DFT results

Q: What does HSEsol give for triclinic Cu16GaSc8Te32Y7 (P1, no. 1)?
A: The cell volume V (64 atoms) is 1699 Å³.

Task: estimate the SevenNet-0+D3(BJ) (machine-learned potential) result for gamma-CuI.
Answer: cell volume V (Z = 4) 211.5 Å³